r2SCAN run on Ir3 Mn2 Ni3 [Pmmm] finished: imaginary part of the interband dielectric function at 3 eV = 22, imaginary part of the interband dielectric function at 5 eV = 5.9
r2SCAN+U run on Sr2FeRhO6 [R-3] finished: imaginary part of the interband dielectric function at 3 eV = 2.6, imaginary part of the interband dielectric function at 5 eV = 2.1
r2SCAN+rVV10 run on SrZn [P63/mmc] finished: imaginary part of the interband dielectric function at 3 eV = 2.0, imaginary part of the interband dielectric function at 5 eV = 2.9
r2SCAN run on Rh9 Sc2 Ta1 [P4/mmm] finished: imaginary part of the interband dielectric function at 3 eV = 20, imaginary part of the interband dielectric function at 5 eV = 9.0
r2SCAN+rVV10 run on Bi8 La4 Zn3 [I4̄2m] finished: imaginary part of the interband dielectric function at 3 eV = 21, imaginary part of the interband dielectric function at 5 eV = 6.6
r2SCAN run on Cr1 Mn1 Nb1 Ta1 [F4̄3m] finished: imaginary part of the interband dielectric function at 3 eV = 28, imaginary part of the interband dielectric function at 5 eV = 18
r2SCAN run on La2 Mg1 Ni3 Sn4 [P4̄m2] finished: imaginary part of the interband dielectric function at 3 eV = 11, imaginary part of the interband dielectric function at 5 eV = 8.5
r2SCAN run on Au6 Ba2 Ga1 Si2 [R3̄m] finished: imaginary part of the interband dielectric function at 0.5 eV = 51, imaginary part of the interband dielectric function at 0.75 eV = 41, imaginary part of the interband dielectric function at 1 eV = 27, imaginary part of the interband dielectric function at 1.25 eV = 24, imaginary part of the interband dielectric function at 1.5 eV = 23, imaginary part of the interband dielectric function at 2 eV = 15
r2SCAN run on Ga2 Ir1 Sr8 [C2/m] finished: imaginary part of the interband dielectric function at 3 eV = 6.9, imaginary part of the interband dielectric function at 5 eV = 3.1
r2SCAN run on Ge4 Ni4 Sc1 Ti2 [Immm] finished: imaginary part of the interband dielectric function at 3 eV = 15, imaginary part of the interband dielectric function at 5 eV = 9.4
r2SCAN run on La1 Ni1 P1 Rh1 Sn1 [P4/nmm] finished: imaginary part of the interband dielectric function at 3 eV = 13, imaginary part of the interband dielectric function at 5 eV = 10
r2SCAN run on In1 Nb3 [Cmcm] finished: imaginary part of the interband dielectric function at 0.5 eV = 70, imaginary part of the interband dielectric function at 0.75 eV = 56, imaginary part of the interband dielectric function at 1 eV = 47, imaginary part of the interband dielectric function at 1.25 eV = 40, imaginary part of the interband dielectric function at 1.5 eV = 38, imaginary part of the interband dielectric function at 2 eV = 25
r2SCAN run on Nb7 O9 Sr1 [P4/mmm] finished: imaginary part of the interband dielectric function at 0.5 eV = 9.5, imaginary part of the interband dielectric function at 0.75 eV = 20, imaginary part of the interband dielectric function at 1 eV = 21, imaginary part of the interband dielectric function at 1.25 eV = 21, imaginary part of the interband dielectric function at 1.5 eV = 17, imaginary part of the interband dielectric function at 2 eV = 15
r2SCAN run on Cu1 Ga1 Nb1 [I4/mmm] finished: imaginary part of the interband dielectric function at 3 eV = 19, imaginary part of the interband dielectric function at 5 eV = 8.1
r2SCAN run on Ca1 In4 Ni2 Y1 [Amm2] finished: imaginary part of the interband dielectric function at 3 eV = 15, imaginary part of the interband dielectric function at 5 eV = 7.2
r2SCAN run on Ge2 Ir1 Y1 [Immm] finished: imaginary part of the interband dielectric function at 3 eV = 14, imaginary part of the interband dielectric function at 5 eV = 10
r2SCAN run on Ni5 Sc1 [Cmmm] finished: imaginary part of the interband dielectric function at 0.5 eV = 76, imaginary part of the interband dielectric function at 0.75 eV = 49, imaginary part of the interband dielectric function at 1 eV = 44, imaginary part of the interband dielectric function at 1.25 eV = 39, imaginary part of the interband dielectric function at 1.5 eV = 31, imaginary part of the interband dielectric function at 2 eV = 24
r2SCAN run on As1 In1 Pd6 [P4/mmm] finished: imaginary part of the interband dielectric function at 3 eV = 13, imaginary part of the interband dielectric function at 5 eV = 5.9
r2SCAN run on Al3 Cu2 Pd1 Y3 [P6̄2m] finished: imaginary part of the interband dielectric function at 3 eV = 12, imaginary part of the interband dielectric function at 5 eV = 7.7
r2SCAN+rVV10 run on Au1 Bi1 Ca1 [P6₃mc] finished: imaginary part of the interband dielectric function at 0.5 eV = 11, imaginary part of the interband dielectric function at 0.75 eV = 12, imaginary part of the interband dielectric function at 1 eV = 12, imaginary part of the interband dielectric function at 1.25 eV = 13, imaginary part of the interband dielectric function at 1.5 eV = 14, imaginary part of the interband dielectric function at 2 eV = 22
r2SCAN run on PtAg5Au4 [P4/mmm] finished: imaginary part of the interband dielectric function at 3 eV = 7.0, imaginary part of the interband dielectric function at 5 eV = 4.6
r2SCAN run on Pt1 Zn1 Zr1 [Cmcm] finished: imaginary part of the interband dielectric function at 3 eV = 14, imaginary part of the interband dielectric function at 5 eV = 11
r2SCAN run on K1 Mn1 O8 Tc2 [P3̄m1] finished: imaginary part of the interband dielectric function at 0.5 eV = 6.1, imaginary part of the interband dielectric function at 0.75 eV = 0.03, imaginary part of the interband dielectric function at 1 eV = 0.00, imaginary part of the interband dielectric function at 1.25 eV = 0.00, imaginary part of the interband dielectric function at 1.5 eV = 0.12, imaginary part of the interband dielectric function at 2 eV = 2.6
r2SCAN run on Mg3 N1 Y3 [Fd3̄m] finished: imaginary part of the interband dielectric function at 3 eV = 9.3, imaginary part of the interband dielectric function at 5 eV = 5.3
r2SCAN run on Cu7 Ni2 Zn3 [I4/mmm] finished: imaginary part of the interband dielectric function at 0.5 eV = 67, imaginary part of the interband dielectric function at 0.75 eV = 18, imaginary part of the interband dielectric function at 1 eV = 14, imaginary part of the interband dielectric function at 1.25 eV = 16, imaginary part of the interband dielectric function at 1.5 eV = 17, imaginary part of the interband dielectric function at 2 eV = 13
r2SCAN run on Au3 Ga4 La1 [P4/mmm] finished: imaginary part of the interband dielectric function at 3 eV = 13, imaginary part of the interband dielectric function at 5 eV = 5.7
r2SCAN run on Au1 Mg6 Pd1 [I4/mmm] finished: imaginary part of the interband dielectric function at 3 eV = 5.5, imaginary part of the interband dielectric function at 5 eV = 2.0
r2SCAN run on Al4 Zn1 [R3̄m] finished: imaginary part of the interband dielectric function at 0.5 eV = 127, imaginary part of the interband dielectric function at 0.75 eV = 93, imaginary part of the interband dielectric function at 1 eV = 65, imaginary part of the interband dielectric function at 1.25 eV = 39, imaginary part of the interband dielectric function at 1.5 eV = 30, imaginary part of the interband dielectric function at 2 eV = 32
r2SCAN run on Ni6 Sc5 Y1 [Cmmm] finished: imaginary part of the interband dielectric function at 3 eV = 12, imaginary part of the interband dielectric function at 5 eV = 10
r2SCAN+rVV10 run on As2 La4 Se1 Sn1 [P2/m] finished: imaginary part of the interband dielectric function at 3 eV = 8.1, imaginary part of the interband dielectric function at 5 eV = 8.2
r2SCAN run on N1 Pt1 Ti3 [Cmcm] finished: imaginary part of the interband dielectric function at 3 eV = 13, imaginary part of the interband dielectric function at 5 eV = 10
r2SCAN run on Hf1 Zn4 Zr3 [P4/mmm] finished: imaginary part of the interband dielectric function at 3 eV = 15, imaginary part of the interband dielectric function at 5 eV = 6.4